DFT results

Ti<sub>3</sub>AlC<sub>2</sub> MAX phase by PBE => conventional cell volume (12 atoms) 153.2 Å³
Al5 Cu4 Ru1 (space group #83) by PBEsol => conventional cell volume (10 atoms) 129.1 Å³
Ba2 Cu1 (space group #139) by r2SCAN+rVV10 => conventional cell volume 233.9 Å³, number of formula units Z 2
BeGe2O5 (space group Pnnm) by r2SCAN => conventional cell volume (Z = 4) 332.8 Å³
B2 Ni2 Pd1 Ru1 (space group #42) by SevenNet-l3i5 (machine-learned potential) => conventional cell volume 247.1 Å³, number of formula units Z 4
MnAl2VSe5 (space group Cm) by r2SCAN => conventional cell volume 417.1 Å³, number of atoms in the cell 18
Ag1 Br2 Cs1 (space group #166) by LDA => conventional cell volume (hexagonal axes) 359.6 Å³, number of formula units Z 3
AgCr4NiSe8 (space group F-43m) by r2SCAN (remark: doubtful) => conventional cell volume 1168 Å³, number of atoms in the cell 56
Co4 Ni1 Sc5 (space group #123) by r2SCAN => conventional cell volume (Z = 1) 155.1 Å³, volume per atom 15.51 Å³
ordered Zn<sub>0.4</sub>Hg<sub>0.6</sub>Te (space group #119) by LDA => conventional cell volume 624.7 Å³, number of atoms in the cell 20, volume per atom 31.24 Å³
La2YThN4 (space group Imma) by r2SCAN => conventional cell volume (Z = 4) 552.0 Å³
Ge1 S1 (space group #216) by rev-vdW-DF2 => conventional cell volume (Z = 4) 222.3 Å³